Computed values

According to DFT-r2SCAN, MgZr6In in #200 has an electrons per atom (filled shells, Zr 4d) of 3.2, a band centre from the Fermi level (filled shells, Zr 4d) of -1.27 eV, an electrons per atom (filled shells, In 5s) of 1.1, a band centre from the Fermi level (filled shells, In 5s) of -6.27 eV, an electrons per atom (filled shells, In 5p) of 2.6 and a band centre from the Fermi level (filled shells, In 5p) of -2.27 eV. According to HISS, Hf2RhAu3 in #99 has a theoretical band gap of 0.00 eV. At the DFT-HSE06 level, C15H11FN2O3S in #2 shows a theoretical band gap of 3.42 eV. According to DFT-PBEsol, CsTaAs2O8 in C2/m (-0.5% biaxial strain in the (010) plane) has a mean electron effective mass of 0.96 m_e. According to DFT-HSE06, a Mo-for-vanadium substitution in palmierite-type Ba3V2O8 has a transition level above valence band (+1/0) of 4.36 eV and a transition level below conduction band (+1/0) of 1.02 eV. According to r2SCANh, chalcopyrite CdSnAs2 in I-42d has a net magnetic moment of 0.00 μB/atom. At the DFT-r2SCAN level, Sr5Co2N4 in #130 shows an isochoric specific heat at 298 K of 0.392 J/(g K). According to HSE06+SOC, BaCuScSe3 in #63 has a undoped Seebeck coefficient (a, 900 K) of -198 μV/K, a undoped Seebeck coefficient (b, 900 K) of -225 μV/K and a undoped Seebeck coefficient (c, 900 K) of 279 μV/K.